First-principles data

BaSrTeSe (space group R3m) | r2SCAN meta-GGA | ordinary index of refraction no (E ⊥ c): 2.270 | n (E ∥ c): 2.267